Calculated properties

formula	symmetry	method	remark	result
amorphous W0.38Mo0.36B0.26	-	r²SCAN	a learned potential made the glass	mass density (ρ) 13.152 g cm⁻³; mean number of nearest neighbours 12.013; average bond length 2.689 Å; formation energy 0.082 eV atom⁻¹
Ag2MnSiSe4	#31	HSE	-	calculated density 5.06 g cm⁻³; decomposition energy ΔE_d (compound minus competing phases) 0 meV per atom
La3Lu5Pd4	#123	r²SCAN	-	calculated density 9.60 g cm⁻³; decomposition energy ΔE_d (compound minus competing phases) 36 meV per atom; cohesive energy E_c 4.76 eV atom⁻¹; DOS(E_F) 0.82 per eV per atom
amorphous Ge0.05Sb0.32Se0.63	-	r2SCAN+rVV10	a learned potential made the glass	mass density (ρ) 5.070 g cm⁻³; tensile modulus 19.870 GPa; average bond length 2.595 Å; formation energy -0.180 eV atom⁻¹